Crystal & Space group & System & Functional & Cubic force at classical thermal amplitudes (% of harmonic) & Four-phonon scattering as a percentage of all scattering of heat-carrying phonons & Wigner coherence term as a percentage of total κ$_L$ \\
\hline
monoclinic In1 O9 P3 & Cc, no. 9 & temp. 300 K & r2SCAN & 13 & 37 & 26 \\